Computed values

Within r²SCAN, monoclinic Hf$_2$Te (C2/m) (biaxial ε$_∥$ = +2%, (001) plane) is found to have a longest center-to-vertex distance in the Hf coordination polyhedron of 3.827 angstrom and a perpendicular strain ε$_⊥$ along the (001) normal of -1.428 %.